DFT results

We ran r2SCAN on a complex of the H interstitial and an O substitutional on N in AlN (remark: at or just beyond a band edge in HSE06) and found that its transition level (2-/0) above Ev is 5.12 eV.
We ran HSE06 on a Ni substitutional on Mg in SrMg2S3 (P-3m1) and found that its donor level (0/+) above Ev is 0.15 eV, its donor level (0/+) below Ec is 3.38 eV, its acceptor level (-/0) above Ev is 2.36 eV and its acceptor level (-/0) below Ec is 1.17 eV.
When In on Sn's site in TiSn2O4 (P42/mbc) is calculated with DD-RSH-CAM, the donor level (0/+) above Ev is 0.95 eV, the donor level (0/+) below Ec is 1.38 eV, the acceptor level (-/0) above Ev is 1.09 eV and the acceptor level (-/0) below Ec is 1.24 eV.
We ran r2SCAN+rVV10 with HSE06 band edges on Se on Bi's site in orthorhombic Bi2Se3 (Pnma) (site 4c at 0.01 0.25 0.17) and found that its transition level (-/+) above Ev is 0.65 eV and its transition level (-/+) below Ec is 0.88 eV.
When an As substitutional on Se in Ga2TeSe4 (I4/m) is calculated with r2SCAN+rVV10 with HSE06 band edges, the acceptor level (-/0) above Ev is 0.47 eV and the acceptor level (-/0) below Ec is 1.73 eV.
When the H interstitial in ScInO3 (R-3) is calculated with DD-RSH-CAM, the transition level (-/+) above Ev is 5.06 eV and the transition level (-/+) below Ec is 0.86 eV.
When a Sb vacancy in double perovskite Ba2DySbO6 is calculated with HSE06 (remark: 4f levels left out), the triple donor level (2+/3+) above Ev is 1.17 eV, the triple donor level (2+/3+) below Ec is 4.47 eV, the transition level (5-/-) above Ev is 2.38 eV and the transition level (5-/-) below Ec is 3.25 eV.
When an Ag vacancy in AgBi2Se3Cl (P21/m) is calculated with r2SCAN+rVV10 with HSE06 band edges (remark: further charges may be stable), the transition level (-/+) above Ev is 0.09 eV and the transition level (-/+) below Ec is 1.01 eV.
When interstitial H in Dy2O3 (P-3m1) is calculated with HSE06 (remark: 4f levels left out), the transition level (-/+) above Ev is 3.44 eV and the transition level (-/+) below Ec is 2.31 eV.
When Y vacancy in La2YRhO6 (P21/c) is calculated with HSE06, the triple acceptor level (3-/2-) above Ev is 0.80 eV and the triple acceptor level (3-/2-) below Ec is 2.83 eV.
We ran DD-RSH-CAM on a K substitutional on Ba in double perovskite Ba2YSbO6 (remark: further charges may be stable) and found that its acceptor level (-/0) above Ev is 1.37 eV and its acceptor level (-/0) below Ec is 5.78 eV.
When a complex of a B-on-N antisite defect and an Al substitutional on B in h-BN (P63/mmc) is calculated with r2SCAN (remark: Al_B–B_N(+4) may not be converged; Al_B–B_N(+3) may not be converged), the transition level (3+/4+) above Ev is -0.50 eV.
When Ga vacancy in Ga4SnS7 (Pc) (site 2a at 0.5 0.07 0.0) is calculated with r2SCAN with HSE06 band edges (remark: further charges may be stable), the transition level (+/3+) above Ev is 0.30 eV, the transition level (+/3+) below Ec is 2.94 eV, the transition level (-/+) above Ev is 0.73 eV, the transition level (-/+) below Ec is 2.51 eV, the triple acceptor level (3-/2-) above Ev is 1.91 eV and the triple acceptor level (3-/2-) below Ec is 1.33 eV.
When the H interstitial in PtN2S2 (C2/m) is calculated with DD-RSH-CAM, the donor level (0/+) above Ev is 1.75 eV, the donor level (0/+) below Ec is 1.34 eV, the acceptor level (-/0) above Ev is 2.29 eV and the acceptor level (-/0) below Ec is 0.80 eV.
When a F-on-O antisite defect in CsSi(P2O7)F (P21) (Wyckoff position 2a (0.3, 0.39, 0.41)) is calculated with HSE06, the transition level (-/+) above Ev is 4.35 eV and the transition level (-/+) below Ec is 2.91 eV.
We ran DD-RSH-CAM on an O vacancy in ordered Mg0.125Zn0.875O (P3m1) (Wyckoff position 1b at (1/3, 2/3, 0.88)) (remark: further charges may be stable) and found that its transition level (0/2+) above Ev is 2.91 eV and its transition level (0/2+) below Ec is 1.46 eV.
We ran HSE06 on a Te vacancy in Te4O9 (R-3) (at (0.02, 0.28, 0.58), Wyckoff 18f) (remark: further charges may be stable) and found that its triple donor level (2+/3+) above Ev is 0.32 eV, its triple donor level (2+/3+) below Ec is 3.26 eV, its double donor level (+/2+) above Ev is 1.09 eV, its double donor level (+/2+) below Ec is 2.48 eV, its donor level (0/+) above Ev is 1.23 eV and its donor level (0/+) below Ec is 2.34 eV.
When Cl on O's site in X2-Lu2SiO5 (C2/c) (site 8f at 0.02 0.1 0.9) is calculated with DD-RSH-CAM, the donor level (0/+) above Ev is 7.16 eV, the donor level (0/+) below Ec is 0.87 eV, the acceptor level (-/0) above Ev is 7.31 eV and the acceptor level (-/0) below Ec is 0.72 eV.
When the H interstitial in GeIrSe (P21) is calculated with r2SCAN with HSE06 band edges (remark: further charges may be stable), the donor level (0/+) above Ev is 1.19 eV and the donor level (0/+) below Ec is 0.17 eV.
We ran HSE06 on an As substitutional on Si in K6Si2O7 (P21/c) and found that its transition level (-/+) above Ev is 3.43 eV and its transition level (-/+) below Ec is 1.82 eV.
We ran HSE06 on a Cl substitutional on S in rock-salt BaS (Fm-3m) and found that its donor level (0/+) above Ev is 3.08 eV and its donor level (0/+) below Ec is 0.04 eV.
We ran HSE06 on a Ti substitutional on Hf in HfO2 (Pca21) (remark: the host may rearrange around Ti_Hf(+2)) and found that its double donor level (+/2+) above Ev is 0.42 eV and its double donor level (+/2+) below Ec is 5.66 eV.
We ran r2SCAN with HSE06 band edges on a F substitutional on S in Cu2CdSnSe2S2 (C2) and found that its transition level (-/+) above Ev is 0.74 eV and its transition level (-/+) below Ec is 0.11 eV.
When a Si substitutional on Al in AgAlTeSe (I212121) is calculated with r2SCAN+rVV10 with HSE06 band edges, the transition level (-/+) above Ev is 1.71 eV and the transition level (-/+) below Ec is 0.36 eV.
When a S substitutional on F in alpha-AlF3 (R-3c) is calculated with r2SCAN with HSE06 band edges (remark: further charges may be stable), the donor level (0/+) above Ev is 3.67 eV and the donor level (0/+) below Ec is 6.84 eV.
When a Cl substitutional on O in ordered Cd0.75Zn0.25O (Pmn21) (Wyckoff position 4b at (0.23, 0.68, 0.6)) is calculated with r2SCAN with HSE06 band edges (remark: further charges may be stable; Its formation energy is below zero at every Fermi level, so either the crystal takes up this defect in bulk, or a competing phase that would limit it isn't listed), the donor level (0/+) above Ev is 1.29 eV and the donor level (0/+) below Ec is 0.01 eV.
We ran HSE06 on the Pr self-interstitial in PrErH2Cl4 (P-6m2) (remark: 4f levels left out) and found that its double donor level (+/2+) above Ev is 3.50 eV, its double donor level (+/2+) below Ec is 1.50 eV, its donor level (0/+) above Ev is 4.38 eV and its donor level (0/+) below Ec is 0.62 eV.
We ran r2SCAN+rVV10 with HSE06 band edges on a N substitutional on O in beta-PbO and found that its acceptor level (-/0) above Ev is 1.13 eV and its acceptor level (-/0) below Ec is 1.83 eV.
We ran r2SCAN+rVV10 with HSE06 band edges on a Zn substitutional on In in MgInAlTe4 (I-4) (remark: further charges may be stable) and found that its acceptor level (-/0) above Ev is 0.57 eV and its acceptor level (-/0) below Ec is 1.61 eV.
We ran r2SCAN+rVV10 with HSE06 band edges on a Mg substitutional on Be in SiS2-type BeCl2 and found that its donor level (0/+) above Ev is 1.18 eV, its donor level (0/+) below Ec is 6.67 eV, its acceptor level (-/0) above Ev is 7.54 eV and its acceptor level (-/0) below Ec is 0.31 eV.
When a N substitutional on Se in La3ZnGaSe7 (P63) (Wyckoff position 2b at (1/3, 2/3, 0.21)) is calculated with r2SCAN+rVV10 with HSE06 band edges, the acceptor level (-/0) above Ev is 0.03 eV and the acceptor level (-/0) below Ec is 2.42 eV.
When a Zr-on-Sr antisite defect in orthorhombic SrZrO3 (Pnma) is calculated with DD-RSH-CAM (remark: further charges may be stable), the double donor level (+/2+) above Ev is 5.77 eV, the double donor level (+/2+) below Ec is 0.82 eV, the donor level (0/+) above Ev is 5.91 eV and the donor level (0/+) below Ec is 0.69 eV.